r2SCAN run on CuBe2 (#227) finished: states at the Fermi level per eV per atom of its element (Cu 3d) = 0.10
r2SCAN run on Y2MgFeC (#123) finished: states at the Fermi level per eV per atom of its element (Y 4d) = 0.92, states at the Fermi level per eV per atom of its element (Fe 3d) = 0.69, states at the Fermi level per eV per atom of its element (C 2p) = 0.12
r2SCAN run on YCoZn11 (C2/m) finished: states at the Fermi level per eV per atom of its element (Y 4d) = 0.81, states at the Fermi level per eV per atom of its element (Co 3d) = 1.30, states at the Fermi level per eV per atom of its element (Zn 3d) = 0.009
r2SCAN run on HfVSi (#62) finished: states at the Fermi level per eV per atom of its element (Hf 5d) = 0.51, states at the Fermi level per eV per atom of its element (V 3d) = 1.03, states at the Fermi level per eV per atom of its element (Si 3p) = 0.11
r2SCAN run on Sr3CuAu (#12) finished: states at the Fermi level per eV per atom of its element (Sr 4d) = 0.74, states at the Fermi level per eV per atom of its element (Cu 3d) = 0.047, states at the Fermi level per eV per atom of its element (Au 5d) = 0.033
r2SCAN run on Y2Rh7P4 (Pmn21) finished: states at the Fermi level per eV per atom of its element (Y 4d) = 0.38, states at the Fermi level per eV per atom of its element (Rh 4d) = 0.55, states at the Fermi level per eV per atom of its element (P 3p) = 0.26
r2SCAN run on LaNiGe (#109) finished: states at the Fermi level per eV per atom of its element (La 5d) = 0.66, states at the Fermi level per eV per atom of its element (La 4f) = 0.088, states at the Fermi level per eV per atom of its element (Ni 3d) = 0.68, states at the Fermi level per eV per atom of its element (Ge 4s) = 0.012, states at the Fermi level per eV per atom of its element (Ge 4p) = 0.69
r2SCAN run on La2NiPdGe4 (Amm2) finished: states at the Fermi level per eV per atom of its element (La 5d) = 0.47, states at the Fermi level per eV per atom of its element (La 4f) = 0.090, states at the Fermi level per eV per atom of its element (Ni 3d) = 0.50, states at the Fermi level per eV per atom of its element (Pd 4d) = 0.24, states at the Fermi level per eV per atom of its element (Ge 4s) = 0.054, states at the Fermi level per eV per atom of its element (Ge 4p) = 0.29